1. AlLiO4V (#74): PBE+U volume of the unit cell (28 atoms) 279.2 Å³
2. O2SSc2 (#164): LDA volume of the unit cell 64.15 Å³, number of formula units Z 1
3. H2OSe (#29): rev-vdW-DF2 volume of the unit cell 195.8 Å³, number of atoms in the cell 16
4. NO15W6 (#10): r²SCAN volume of the unit cell (44 atoms) 587.8 Å³
5. SnGe2Si7 (R3m): PBE volume of the unit cell (hexagonal axes) 673.1 Å³, number of formula units Z 3, volume per atom 22.44 Å³
6. CsSb12V4 (#204): r²SCAN volume of the unit cell 921.1 Å³, number of atoms in the cell 34
7. Hf2Ti7 (#38): PBE volume of the unit cell 332.2 Å³, number of atoms in the cell 18
8. CuLiMn2O4 (#2): PET-OMat-S (machine-learned potential) volume of the unit cell (Z = 1) 96.70 Å³, volume per atom 12.09 Å³
9. ordered Sn0.2Ge0.2Si0.6 (#160): r2SCAN+rVV10 volume of the unit cell (hexagonal axes, 30 atoms) 695.2 Å³, volume per atom 23.17 Å³
10. Cd3PbS2Se2 (#139): r²SCAN volume of the unit cell (16 atoms) 372.3 Å³
11. Hf2S (#194): r²SCAN volume of the unit cell 116.3 Å³, number of atoms in the cell 6
12. TaTe4 (#124): HISS+SOC volume of the unit cell 293.3 Å³, number of formula units Z 2